DFT-r2SCAN run on In4PdLa in Cmcm finished: calculated bandgap = 0.00 eV